DFT results

Q: What does AM05 give for EuF3 (Pnma)?
A: The spin moment of Eu is 5.94 μB.